Within LDA, Cu2Co (P-3m1) (+3% biaxial strain in the (0001) plane) is found to have an orbital magnetic moment of the most magnetic element of 0.090 μB.